First-principles data

compound, space group, functional, remark, result
Cs₂CdGeCl₆, "Fm3̄m, #225", r²SCAN, -, unit cell volume (Z = 4) 1175 Å³
Ba₂FeTaO₆, "P4/mmm, #123", r²SCAN, not the ground state, unit cell volume (10 atoms) 134.8 Å³
cubic FeBiO₃, -, GGA-PBE, -, unit cell volume 57.97 Å³; number of atoms in the cell 5; volume per atom 11.59 Å³
TaGeAs, P4/nmm, r²SCAN, -, unit cell volume 101.6 Å³; number of formula units Z 2; volume per atom 16.93 Å³
Ag₂La₄HgSn, "Pmmm, #47", LDA, -, unit cell volume (8 atoms) 216.7 Å³; volume per atom 27.09 Å³
CeAgCuGe2, I-4m2, GGA-PBE, -, unit cell volume 192.8 Å³; number of formula units Z 2
ZrMoO₄, "I4₁/amd, #141", r2SCAN+U, -, unit cell volume 252.7 Å³; number of formula units Z 4; volume per atom 10.53 Å³
YFeO₃, "Pm3̄m, #221", PBE+U, doubtful, unit cell volume 58.81 Å³; number of formula units Z 1
Ti₂Co₂NiCuIn₂, "P4/nmm, #129", GGA-PBEsol, -, unit cell volume (16 atoms) 221.8 Å³
MoCoNi₆, "Amm2, #38", r²SCAN, -, unit cell volume 177.1 Å³; number of atoms in the cell 16
SmFeSi, "P4/nmm, #129", GGA-PBEsol, -, unit cell volume 107.5 Å³; number of atoms in the cell 6; volume per atom 17.92 Å³
rock-salt TiC, "Fm3̄m, #225", optB86b-vdW, -, unit cell volume (8 atoms) 80.57 Å³
BaS₃, "P4̄2₁m, #113", r²SCAN, -, unit cell volume 201.7 Å³; number of atoms in the cell 8
SrY₂Co₂Si₃O₁₂, "I4₁/acd, #142", r2SCAN+U, -, unit cell volume (Z = 8) 1818 Å³; volume per atom 11.36 Å³
CsSnTlCl₆, "P312, #149", r2SCAN+SOC, -, unit cell volume (9 atoms) 338.2 Å³; volume per atom 37.58 Å³
C2HgN2Se2, C2/m, r2SCAN+D4, -, unit cell volume (14 atoms) 300.9 Å³